First-principles data

At the r2SCAN+U level, Tl₂Cu(SO₄)₂·6H₂O (P2₁/c) shows an E_VBM − E_VBM(opposite spin) of 0.11 eV and a fully spin-polarised energy range at the bottom of the conduction band of 2.43 eV.
At the r2SCAN+U level, RbPb2NpI8 (P2/m) shows an E_VBM − E_VBM(opposite spin) of 0.35 eV and a fully spin-polarised energy range at the bottom of the conduction band of 0.11 eV.